Computed values

Task: estimate the r2SCAN with HSE06 band edges result for a Ba substitutional on Sr (Ba_Sr) in Sr2(NO3)(OH)3 (No. 189) (at the chemical potentials of the host's decomposition phases).
Answer: formation energy with Fermi level at valence band top (charge 0) 0.37 eV

Task: estimate the DFT (r2SCAN) result for Am2SiO4(CO3) (No. 2).
Answer: energy of formation -2.8 eV per atom